DFT results

When TaRh2 in C2/m is calculated with PBEsol+DMFT, the γ_el is 8.238 mJ/(mol K²).

When cubic Yb₂CdPb in Fm3̄m is calculated with r2SCAN meta-GGA, the energy above the ground-state hull is 0.0 meV atom⁻¹, the cohesive energy E_c is 2.57 eV/atom, the electronic density of states at the Fermi level N(E_F) is 0.47 per eV per atom, the Sommerfeld constant without mass enhancement is 4.44 mJ/(mol K²), the volumetric mass density is 10.12 g/cc and the heat of formation with spin-orbit effects included is -0.585 eV/atom.

We ran r2SCAN meta-GGA on cubic LaCu₄Au in F4̄3m and found that its energy above the ground-state hull is 46 meV atom⁻¹, its cohesive energy E_c is 4.09 eV/atom, its electronic density of states at the Fermi level N(E_F) is 0.40 per eV per atom, its Sommerfeld constant without mass enhancement is 5.70 mJ/(mol K²), its volumetric mass density is 10.33 g/cc and its heat of formation with spin-orbit effects included is -0.270 eV/atom.

We ran r2SCAN meta-GGA on monoclinic CrRh₂Te₄ in C2/m and found that its energy above the ground-state hull is 12 meV atom⁻¹, its cohesive energy E_c is 3.78 eV/atom, its electronic density of states at the Fermi level N(E_F) is 0.33 per eV per atom, its Sommerfeld constant without mass enhancement is 5.46 mJ/(mol K²), its volumetric mass density is 7.80 g/cc and its heat of formation with spin-orbit effects included is -0.419 eV/atom.

When TiCo in P4/mmm is calculated with PBEsol+DMFT, the γ_el is 10.972 mJ/(mol K²).

When TaNi2Ge3 in P4/mmm is calculated with PBEsol+DMFT, the γ_el is 9.102 mJ/(mol K²).

When LiIn(CN2)2 in Pbcn is calculated with r2SCAN meta-GGA, the isochoric heat capacity C_V at T = 50 K is 21.6 J/(mol K), the isochoric heat capacity C_V at T = 100 K is 60.8 J/(mol K), the isochoric heat capacity C_V at T = 200 K is 109.6 J/(mol K), the isochoric heat capacity C_V at T = 298 K is 133.6 J/(mol K), the isochoric heat capacity C_V at T = 600 K is 166.4 J/(mol K) and the isochoric heat capacity C_V at T = 1000 K is 183.2 J/(mol K).

We ran PBEsol+DMFT on tetragonal AuNiP in P4/nmm and found that its γ_el is 4.893 mJ/(mol K²).

We ran PBEsol+DMFT on tetragonal Fe₂GaSi in P4/mmm and found that its γ_el is 13.292 mJ/(mol K²).

We ran r2SCAN meta-GGA on monoclinic Sc₆GeS₅ in C2/m and found that its energy above the ground-state hull is 7 meV atom⁻¹, its cohesive energy E_c is 5.51 eV/atom, its electronic density of states at the Fermi level N(E_F) is 0.43 per eV per atom, its Sommerfeld constant without mass enhancement is 12.1 mJ/(mol K²) and its volumetric mass density is 3.81 g/cc.

When MgRuSi4 in I4/mcm is calculated with r2SCAN meta-GGA, the energy above the ground-state hull is 135 meV atom⁻¹, the cohesive energy E_c is 4.64 eV/atom, the electronic density of states at the Fermi level N(E_F) is 0.13 per eV per atom, the Sommerfeld constant without mass enhancement is 1.86 mJ/(mol K²) and the volumetric mass density is 4.24 g/cc.

We ran PBEsol+DMFT on orthorhombic HfZrCo₂Zn in Imm2 (+0.75% axial strain in the [010] direction) and found that its γ_el is 12.030 mJ/(mol K²).

When Pd7PtAu4 in P-1 is calculated with r2SCAN meta-GGA, the energy above the ground-state hull is 47 meV atom⁻¹, the cohesive energy E_c is 4.04 eV/atom, the electronic density of states at the Fermi level N(E_F) is 1.10 per eV per atom, the Sommerfeld constant without mass enhancement is 31.1 mJ/(mol K²), the volumetric mass density is 15.1 g/cc and the heat of formation with spin-orbit effects included is -0.047 eV/atom.

We ran r2SCAN meta-GGA on orthorhombic ScCuGa₂ in Cmcm and found that its energy above the ground-state hull is 0.0 meV atom⁻¹, its cohesive energy E_c is 3.92 eV/atom, its electronic density of states at the Fermi level N(E_F) is 0.38 per eV per atom, its Sommerfeld constant without mass enhancement is 3.56 mJ/(mol K²) and its volumetric mass density is 6.49 g/cc.

When orthorhombic Ba₂Cu₂In in Cmmm is calculated with r2SCAN meta-GGA, the energy above the ground-state hull is 97 meV atom⁻¹, the cohesive energy E_c is 3.02 eV/atom, the electronic density of states at the Fermi level N(E_F) is 0.62 per eV per atom, the Sommerfeld constant without mass enhancement is 7.30 mJ/(mol K²) and the volumetric mass density is 5.76 g/cc.

We ran r2SCAN meta-GGA on tetragonal Ni₄Zn₃Al in P4/mmm and found that its energy above the ground-state hull is 3 meV atom⁻¹, its cohesive energy E_c is 3.68 eV/atom, its electronic density of states at the Fermi level N(E_F) is 0.38 per eV per atom, its Sommerfeld constant without mass enhancement is 7.20 mJ/(mol K²) and its volumetric mass density is 8.18 g/cc.

We ran r2SCAN meta-GGA on Y5TiN6 in C2/m and found that its energy above the ground-state hull is 83 meV atom⁻¹, its cohesive energy E_c is 6.37 eV/atom, its electronic density of states at the Fermi level N(E_F) is 0.15 per eV per atom, its Sommerfeld constant without mass enhancement is 4.3 mJ/(mol K²) and its volumetric mass density is 5.85 g/cc.

When rock salt TbP is calculated with r2SCAN meta-GGA, the energy above the ground-state hull is 0.0 meV atom⁻¹, the electronic density of states at the Fermi level N(E_F) is 0.08 per eV per atom, the Sommerfeld constant without mass enhancement is 0.38 mJ/(mol K²) and the volumetric mass density is 6.82 g/cc.

We ran r2SCAN meta-GGA on tetragonal Yb₅Rh₄Ge₁₀ in P4/mbm and found that its energy above the ground-state hull is 6 meV atom⁻¹, its cohesive energy E_c is 4.47 eV/atom, its electronic density of states at the Fermi level N(E_F) is 1.13 per eV per atom, its Sommerfeld constant without mass enhancement is 50.7 mJ/(mol K²), its volumetric mass density is 9.24 g/cc and its heat of formation with spin-orbit effects included is -0.764 eV/atom.

We ran r²SCAN, harmonic on orthorhombic HfTiN in Cmmm and found that its upper-to-lower edge frequency ratio of the lowest phonon band gap (r2SCAN, 1 if no gap) is 1.05, its ZPVE (r²SCAN) is 57.0 meV atom⁻¹ and its phonon entropy at 298 K calculated with r2SCAN is 67.5 J/(mol K).

We ran r2SCAN meta-GGA on four-layer hexagonal BaRuO₃ and found that its 50 K vibrational entropy is 11.5 J/(mol K), its 100 K vibrational entropy is 35.5 J/(mol K), its 200 K vibrational entropy is 82.5 J/(mol K), its 298 K vibrational entropy is 120.5 J/(mol K), its 600 K vibrational entropy is 198.5 J/(mol K) and its 1000 K vibrational entropy is 260.0 J/(mol K).

We ran r2SCAN meta-GGA on tetragonal NbRh₄In₃ in I4/mmm and found that its energy above the ground-state hull is 0.0 meV atom⁻¹, its cohesive energy E_c is 4.96 eV/atom, its electronic density of states at the Fermi level N(E_F) is 0.21 per eV per atom, its Sommerfeld constant without mass enhancement is 3.92 mJ/(mol K²) and its volumetric mass density is 10.79 g/cc.

We ran r2SCAN meta-GGA on hexagonal TiTaNi₆ in P6̄m2 and found that its energy above the ground-state hull is 11 meV atom⁻¹, its cohesive energy E_c is 5.46 eV/atom, its electronic density of states at the Fermi level N(E_F) is 0.43 per eV per atom, its Sommerfeld constant without mass enhancement is 8.08 mJ/(mol K²), its volumetric mass density is 10.3 g/cc and its heat of formation with spin-orbit effects included is -0.394 eV/atom.

When NbMoTe4 in Pm is calculated with r²SCAN+rVV10, the energy above the ground-state hull is 10 meV atom⁻¹, the cohesive energy E_c is 4.21 eV/atom, the electronic density of states at the Fermi level N(E_F) is 0.16 per eV per atom, the Sommerfeld constant without mass enhancement is 2.28 mJ/(mol K²), the volumetric mass density is 7.39 g/cc and the heat of formation with spin-orbit effects included is -0.411 eV/atom.